InTaCl3 in R-3, no. 148 by DFT (r2SCAN) -> total spin moment 0.00 μB/formula unit
VCo3N in Pm-3m, no. 221 by DFT (PBE) (remark: another spin order may be lower) -> magnetic moment 4.59 μB per formula unit
Pd15Se2 in P-4m2, no. 115 by DFT (r2SCAN) (remark: the magnetic order is undecided) -> magnetic moment 3.55 μB/formula unit
Sn23Ge8RuTe32 in Cm by r2SCAN+rVV10 -> magnetic moment 0.00 μB/formula unit
V4Mn5O12 in C2/c, no. 15 by DFT (r2SCAN) -> net magnetic moment 31.00 μB per formula unit
BaTi3O6 in P4/mmm, no. 123 by r2SCAN+rVV10 (remark: another spin order may be lower) -> total magnetic moment 1.90 μB per formula unit
NiAs2O6 in P-31m, no. 162 by PW91 (remark: other calculations of this phase find no net moment) -> total magnetic moment 2.00 μB per formula unit
RuCo2Ga in Fm-3m, no. 225 by DFT-LDA -> magnetic moment per formula unit 3.54 μB